Sn2NbCl8 (#12) by r2SCAN+rVV10 -> hole mass (along b) 1.1 m_e, hole mass (at 27° from [101]) 1.6 m_e
NaGa3Te5 (#155) by r2SCAN+rVV10 -> hole mass (in the ab plane) 3.2 m_e, hole mass (along c) 0.56 m_e
RaClF (P4/nmm) by r2SCAN+rVV10 -> hole mass (in the ab plane) 3.4 m_e, hole mass (along c) 1.7 m_e
K2Ac2RhO7 (R-3c) by r2SCAN -> hole mass (in the ab plane) 5.2 m_e, hole mass (along c) 2.2 m_e
PbZnNiO4 (Imma) by r2SCAN+U -> hole mass (along a) 0.76 m_e, hole mass (along b) 18 m_e
iron trigallide (#136) by r2SCAN -> hole mass (in the ab plane) 2.7 m_e, hole mass (along c) 0.94 m_e
C3H4CuN3S (#14) by r2SCAN+rVV10 -> hole mass (along c) 5.1 m_e, hole mass (along b) 7.4 m_e
CsTmMnBr6 (#149) by r2SCAN+U+rVV10 -> hole mass (in the ab plane) 6.0 m_e, hole mass (along c) 13 m_e